Computed values

Cd4TeSe2S (I-42m), electrons | HSE06 + spin-orbit coupling | peak thermoelectric power factor per relaxation time at 300 K 1.4 ×10¹⁰ W/(m K² s) | peak thermoelectric power factor per relaxation time at 600 K 3.8 ×10¹⁰ W/(m K² s) | peak thermoelectric power factor per relaxation time at 900 K 6.8 ×10¹⁰ W/(m K² s)
alpha-silicon nitride, As(i) | r²SCAN with HSE06 band edges (remark: further charges may be stable) | ZPL energy for electron capture by the +1 charge state 3.40 eV | lattice relaxation energy for electron capture by the +1 charge state 1.37 eV | mean energy of the phonons coupled to electron capture by a center of charge +1 63 meV | Huang–Rhys factor (lower bound) for electron capture in the +1 charge state 21.8 | classical barrier for nonradiative electron capture in the +1 charge state 0.75 eV | peak photon energy emitted if electron capture by the +1 charge state is radiative 2.03 eV
La3Co2In3 (P-62m) | DFT-r2SCAN | absolute value of the nuclear quadrupole coupling constant of cobalt 21.0 MHz | highest NQR transition frequency for Co 4.29 MHz | indium electric field gradient (V_zz) -11.1 ×10²¹ V/m² | η_Q(In) 0.58 | absolute value of the nuclear quadrupole coupling constant of indium 208 MHz | highest NQR transition frequency for In 33.7 MHz
lanthanum disilicate (P1), V(La), Wyckoff position 1a at (0.06, 0.53, 0.48), chemical potentials most favourable to the defect | r²SCAN with HSE06 band edges | E_form at the VBM (q = +1) 4.16 eV | E_form at the VBM (q = 0) 5.15 eV | E_form at the VBM (q = -2) 8.11 eV | E_form at the VBM (q = -3) 10.07 eV
Ba15EuSc16O40 (Pm) | DFT-r2SCAN (remark: the magnetic order is undecided) | total magnetic moment per atom 0.10 μ_B/atom
Ag2MgSnTe4 (I-4) | r²SCAN+rVV10 | r.m.s. amplitude of thermal vibration of Ag along the c-axis at T = 298 K 0.190 Å | root mean square atomic displacement (Ag, ⊥ c, 298 K) 0.194 Å | r.m.s. amplitude of thermal vibration of Mg along the c-axis at T = 298 K 0.151 Å | root mean square atomic displacement (Mg, ⊥ c, 298 K) 0.159 Å | r.m.s. amplitude of thermal vibration of Sn along the c-axis at T = 298 K 0.127 Å | root mean square atomic displacement (Sn, ⊥ c, 298 K) 0.130 Å
Y2C electride (R-3m) | r²SCAN+rVV10 | compressive thermal stress along a per unit temperature rise in a fixed cell at 300 K 1.9 MPa/K | thermal pressure coefficient along the b axis at 300 K 1.9 MPa/K | c-axis thermal pressure coefficient at 300 K 0.73 MPa/K
Ca2La2Pd3 (R-3m) | DFT-r2SCAN | bulk resistivity times mean free path along the axis where the product is largest 20.3 ×10⁻¹⁶ Ω m²
InAl3P2Sb2 (Cm) | DFT-PBEsol | hole effective mass m_h* harmonically averaged over directions 0.195 m₀
ScCuSn (P63mc) | DFT-r2SCAN | CIE L* 78 | CIE 1976 a* coordinate 3 | CIELAB b* 7 | chroma C* 8
Ba3WN4 (Pbca) | r²SCAN shifted to the HSE06 gap | energy at which direct absorption first reaches 1 per micrometre 3.04 eV | calculated optical absorption onset relative to E_g 0.12 eV | energy at which direct absorption first reaches 10 per micrometre 3.37 eV | optical absorption coefficient for vertical transitions at a wavelength of 589 nm 0.00 per μm | photovoltaic efficiency limit of a 0.5 μm film from direct optical transitions 4.2 %
Sc2AlF9 (P-3m1) | DFT-r2SCAN | mean atoms-in-molecules (AIM) charge on Sc 2.30 e | mean atoms-in-molecules (AIM) charge on Al 2.65 e | mean atoms-in-molecules (AIM) charge on F -0.81 e
lithium tetrahydridogallate (Cmcm) | r²SCAN + spin-orbit coupling | valence-band spin-splitting energy 0.00 meV | valence-band spin-splitting coefficient α 0.00 eV Å | SOC-induced conduction-band spin splitting 0.00 meV | spin-splitting coefficient α_CB 0.00 eV Å
Ta3SeBr7 (P3m1) | r²SCAN+rVV10 | d_interlayer (bulk) 6.46 Å | minimum interlayer atom–atom distance 3.55 Å
NbS4 (C2/c), temp. 300 K | r²SCAN+rVV10 | median v_g (heat carriers, highest-κ direction) 3.4 km s⁻¹ | median lifetime of the phonons responsible for heat conduction along the easiest heat-flow direction 11 ps
Sr6S5 (C2/m) | r²SCAN+rVV10 | E_f -2.22 eV/atom
ThRu2B2 (Fddd) | DFT-r2SCAN | elastic stiffness constant C44 41.5 GPa | elastic stiffness constant C55 82.4 GPa | elastic stiffness constant C66 44.2 GPa
ZrAsO4 (Cm) | DFT-r2SCAN (remark: signs depend on the cell's orientation) | electronic contribution to the Pockels coefficient r33 -2.38 pm/V | electronic contribution to the Pockels coefficient r11 0.69 pm/V | electronic contribution to the Pockels coefficient r31 -0.65 pm/V | electronic contribution to the Pockels coefficient r53 -0.58 pm/V | electronic contribution to the Pockels coefficient r13 -0.28 pm/V | electronic contribution to the Pockels coefficient r62 -0.12 pm/V
Hf2RhCu (P4/mmm) | DFT-r2SCAN | volume per atom 17.0 Å³/atom
ye'elimite (Ca4Al6O12(SO4)) (I-43m) | r²SCAN shifted to the HSE06 gap | RI (long-wavelength limit) 1.59 | high-frequency dielectric constant 2.52 | refractive index at 589 nm 1.60 | V-number 64 | energy at which direct absorption first reaches 1 per micrometre 7.17 eV | calculated optical absorption onset relative to E_g 0.71 eV; vs measured: Ca4Al6O12(SO4) (cubic): refractive index 1.568
Ir2VGa (P4/mmm) | DFT-r2SCAN | elastic stiffness constant C11 487 GPa | elastic stiffness constant C12 105 GPa | elastic stiffness constant C13 200 GPa | elastic stiffness constant C33 364 GPa | elastic stiffness constant C44 131 GPa | elastic stiffness constant C66 95.7 GPa
Hg7Cd8OsTe8S8 (P1) | r²SCAN with spin-orbit coupling | overall uniaxial spin fraction at the conduction band minimum in r²SCAN 63 % | valley splitting Δ_v of the valence band edge at the r²SCAN level 0.000 meV
Rb2Bi2(SeO3)3F2 (Cm) | r²SCAN shifted to the HSE06 gap + spin-orbit coupling | real part of the refractive index at 589 nm with the electric field 34° off the a axis 1.93 | refractive index (589 nm, 37° from c) 2.01 | refractive index n_b at 589 nm 2.03
Cu3Ga (P63/mmc) | DFT-r2SCAN | unscreened free-electron (Drude) plasma energy 8.23 eV | smallest principal value of unscreened ħω_p 7.75 eV | energy of the lowest plasmon mode 13.73 eV | plasmonic quality factor −ε_1/ε_2 at 633 nm 2.4 | fraction of incident sunlight absorbed by an opaque specimen 22 % | luminous transmittance of a 10 nm thick film 50 %